{"formula": "MoSSe", "sg": "No. 11", "case": "constrained to the SnSSe lattice", "xc": "PBEsol+SOC", "magnetic moment [μB per atom]": 0.12}